Formula; Space group; Method; Remark; Result
orthorhombic CeAuOS; Cmme; PBEsol+SOC; "doubtful: the run may have ended in a false, metastable or unconverged electronic or spin state; another spin order may be lower"; magnetic moment 0.84 μB/formula unit
hexagonal HfFeSi3; P63/mmc; DFT (r2SCAN); -; magnetic moment per formula unit 0.00 μB
orthorhombic CoFeB2; Amm2; hybrid DFT (HSE06); other calculations of this phase find no net moment; magnetic moment 3.01 μB per formula unit
Mn3Al4; I4/mmm; DFT (r2SCAN); -; magnetic moment 9.27 μB/formula unit
rhombohedral CuCrTe2; R-3m; SCAN; another spin order may be lower; total magnetic moment per formula unit 3.00 μB
hexagonal Y3Sc2Sb3; P63/mcm; DFT (r2SCAN); -; magnetic moment 1.6 μB/formula unit
orthorhombic BaTiSe3; Cmc21; r²SCAN+rVV10; -; total magnetic moment per formula unit 0.00 μB
Ca4Ti2Ta3N9; P2/m; DFT (r2SCAN); -; net moment per formula unit 0.00 μB